Calculated properties

When the point defect O_P in Ba3(BO3)P (space group P63/mmc) (defect formation energy minimized over growth conditions) is calculated with r2SCAN with HSE06 band edges, the defect formation energy of the 0 charge state for E_F at the valence band edge is 1.62 eV and the defect formation energy of the -1 charge state for E_F at the valence band edge is 3.61 eV.

When La8Co3Rh (space group Cm) is calculated with DFT (r2SCAN), the bulk modulus is 31 GPa.

When RaAcCuTe3 (space group Cmcm) is calculated with r2SCAN+rVV10, the distance to the convex hull is 26 meV atom⁻¹, the E_coh is 4.34 eV atom⁻¹, the density is 6.95 g cm⁻³ and the energy of formation including the spin-orbit interaction is -1.474 eV atom⁻¹.

We ran r2SCAN with HSE06 band edges on S on As's site in RhAs2 (space group P21/c) (site 4e at 0.16 0.13 0.82, in the growth that favours it most) (remark: further charges may be stable) and found that its defect formation energy of the +1 charge state for E_F at the valence band edge is 0.24 eV and its defect formation energy of the 0 charge state for E_F at the valence band edge is 0.88 eV.

We ran DFT (r2SCAN) on Li16Nb2ON8 (space group R-3) and found that its valence-band hole effective mass within the ab plane is 7.4 m_0 and its hole effective mass along c is 2.5 m_0.

When 3R-WS2 (space group R3m) is calculated with HSE06+D3, the a is 3.144 Å, the c lattice constant is 18.93 Å, the density is 7.622 g cm⁻³, the mean NN distance is 2.391 Å, the shortest center-to-vertex distance in the S coordination polyhedron is 2.391 Å and the longest S bond length in the first coordination shell is 2.391 Å. As measured, it has a = 3.162, c = 18.35 Å (3R) and a density of 7.73 g/cm³ (3R).

We ran HSE06+SOC on p-type transport in Ba3Te2S (space group P-3m1) and found that its thermopower at 600 K for a doping level of 1e+18 cm⁻³ is 535 μV K⁻¹, its thermopower at 600 K for a doping level of 1e+19 cm⁻³ is 340 μV K⁻¹, its thermopower at 600 K for a doping level of 1e+20 cm⁻³ is 172 μV K⁻¹ and its thermopower at 600 K for a doping level of 1e+21 cm⁻³ is 79 μV K⁻¹.

We ran DFT (r2SCAN) on double perovskite Ca2ScTaO6 (600 K) and found that its median MFP of heat-carrying phonons is 15 nm, its median group speed of heat-conducting phonon modes is 3.5 km s⁻¹ and its thermal-conductivity-weighted median phonon lifetime is 3.4 ps.

When Hf4SiN3 (space group P63/mmc) is calculated with DFT (r2SCAN), the V_zz(Si) is -6.54 ×10²¹ V/m² and the silicon electric field gradient (EFG) asymmetry parameter is 0.00.

We ran r2SCAN+SOC on CB electrons in AgZnVO4 (space group I-4) and found that its thermopower at 600 K for a doping level of 1e+18 cm⁻³ is -652 μV K⁻¹, its thermopower at 600 K for a doping level of 1e+19 cm⁻³ is -454 μV K⁻¹, its thermopower at 600 K for a doping level of 1e+20 cm⁻³ is -262 μV K⁻¹ and its thermopower at 600 K for a doping level of 1e+21 cm⁻³ is -109 μV K⁻¹.

We ran hybrid DFT (HSE06) on AgCuAl2Se4 (space group Pmm2) and found that its energy relative to the I-42m ordering is -0.821 meV atom⁻¹.

When LiSnCl3 (space group R3c) is calculated with hybrid DFT (HSE06), the theoretical E_g is 4.59 eV.